{"compound": "orthorhombic Ir2Ta", "space_group": "No. 65", "method": "r2SCAN meta-GGA", "conventional cell volume (12 atoms) [Å³]": 183.5}
{"compound": "rhombohedral Zr2MnMgO6", "space_group": "No. 146", "method": "r2SCAN meta-GGA", "conventional cell volume (hexagonal axes) [Å³]": 355.2, "number of atoms in the cell": 30}
{"compound": "rhombohedral BaZnC2O6", "space_group": "No. 146", "method": "r2SCAN meta-GGA", "conventional cell volume (hexagonal axes, 30 atoms) [Å³]": 370.2}
{"compound": "tetragonal MoCuRbS4", "space_group": "No. 82", "method": "r2SCAN+rVV10", "conventional cell volume (14 atoms) [Å³]": 344.4}
{"compound": "NbPtTe4", "space_group": "P2/m", "method": "PBE+D3(BJ)", "conventional cell volume [Å³]": 154.2, "number of atoms in the cell": 6}
{"compound": "SnGeSe2", "space_group": "Imma", "method": "r2SCAN meta-GGA", "conventional cell volume [Å³]": 790.6, "number of formula units Z": 8}
{"compound": "B1 barium monosulfide", "method": "PET-OMAD-S (machine-learned potential)", "conventional cell volume [Å³]": 255.5, "number of formula units Z": 4}
{"compound": "rhombohedral ordered CdS0.25Se0.75", "space_group": "No. 166", "method": "PET-OMat-S (machine-learned potential)", "conventional cell volume (hexagonal axes) [Å³]": 552.2, "number of atoms in the cell": 24}
{"compound": "tetragonal AlGa4CoTi", "space_group": "No. 123", "method": "r2SCAN meta-GGA", "conventional cell volume [Å³]": 104.4, "number of atoms in the cell": 7, "volume per atom [Å³]": 14.91}
{"compound": "orthorhombic VTaO5", "space_group": "No. 63", "method": "MACE-MPA-0 (machine-learned potential)", "conventional cell volume [Å³]": 472.2, "number of formula units Z": 4, "volume per atom [Å³]": 16.86}
{"compound": "Ba4MnNbO8", "space_group": "Cmmm", "method": "PBE+U", "conventional cell volume (Z = 2) [Å³]": 455.6}
{"compound": "monoclinic SnCaKRbO4", "space_group": "No. 10", "method": "r2SCAN meta-GGA", "conventional cell volume [Å³]": 122.7, "number of formula units Z": 1}
{"compound": "orthorhombic NiCoHf", "space_group": "No. 74", "method": "r2SCAN meta-GGA", "conventional cell volume (12 atoms) [Å³]": 162.4}
{"compound": "monoclinic PtSnS4", "space_group": "No. 10", "method": "MACE-MPA-0+D3(BJ) (machine-learned potential)", "conventional cell volume (Z = 1) [Å³]": 122.8}
{"compound": "Sc3As2Se", "space_group": "P63/mmc", "method": "r2SCAN meta-GGA", "conventional cell volume [Å³]": 248.2, "number of atoms in the cell": 12}
{"compound": "CoAu2Ag", "space_group": "C2/m", "method": "DFT (PBEsol)", "conventional cell volume [Å³]": 123.8, "number of formula units Z": 2}